Simulation summary

[DFT (r2SCAN)] monoclinic HgCuO (P2_1/m): d_avg (Hg site to first-shell neighbours) = 2.814 Å